Computed values

r²SCAN gives Ir3Ge7 [Im-3m, cubic] a position of the reflectivity dip of 620 nm and a reflectivity at the dip wavelength of 47 %.
mBJ predicts that LaGeNO2 [Pmma, orthorhombic] has a theoretical electronic band gap of 0.6 eV.
r²SCAN predicts that GaAlO3 [R-3] has a magnetic moment per atom of 0.0 μ_B/atom.
HSE06 with spin–orbit coupling gives electrons in MgGa2Se2S2 [R-3m] a thermopower at 900 K for a doping level of 1e+18 cm⁻³ of -436 μV/K, a thermopower at 900 K for a doping level of 1e+19 cm⁻³ of -248 μV/K and a thermopower at 900 K for a doping level of 1e+20 cm⁻³ of -126 μV/K.
r²SCAN predicts that SrZn2InGe [I4mm] has a mean imaginary part of the interband dielectric function from 800 to 2500 nm of 16.
SevenNet-l3i5 (machine-learned potential) predicts that Hg2Ge2PAs3 [P1, triclinic] has an enthalpy of formation of 0.0 eV atom⁻¹.
r²SCAN predicts that Sr2SnS3F2 [Pnma, orthorhombic] (calculated at 300 K) has an ω at 50% κph accumulation (100 nm grains) of 53 cm-1 and an ω at 90% κph accumulation (100 nm grains) of 204 cm-1.
r²SCAN predicts that Ca4InSi3 [Pmm2, orthorhombic] has an average volume per atom of 26 Å3/atom.
r²SCAN gives KEr2CuSe4 [Cmcm, orthorhombic] an energy separation ΔE to the next valence band of 0.08 eV.
r²SCAN+U gives K2NpPuBr8 [P-1, triclinic] a magnitude of the Np spin magnetic moment with spin-orbit coupling of 3.63 Bohr magnetons, a magnitude of the Pu spin magnetic moment with spin-orbit coupling of 4.63 Bohr magnetons and a net spin moment μS from a spin-orbit calculation of 8.74 μB per formula unit.
r²SCAN with HSE06's opening predicts that the amorphous-SiO2/mostly crystalline HfO2 interface with an oxide layer of Be and Th in a 75:25 ratio (remark: a learned potential made the glass) has a theoretical bandgap (slab calculation) of 5.029 eV.
r²SCAN with HSE06 band edges gives Sr on K's site in K3(CO3)F [R-3c] (in the growth that favours it most) (remark: further charges may be stable) an energy of defect formation with the Fermi level at the gap centre of -0.02 eV.